Simulation summary

* Ag2MgSnSe4 [I-4], temperature: 300: DFT-r2SCAN lattice thermal conductivity along c at 300 K by the Boltzmann equation in r2SCAN 0.57 W/(m K)
* LiMgAlF6 [P312, no. 149], temperature: 300, grain: 20: DFT-r2SCAN lattice thermal conductivity along c at 300 K by the Boltzmann equation in r2SCAN 8.14 W/(m K)
* ordered Cs2Hg1.5Zn1.5SiSe6 [C2/c, no. 15], temperature: 300: DFT-r2SCAN lattice thermal conductivity along c at 300 K by the Boltzmann equation in r2SCAN 0.26 W/(m K)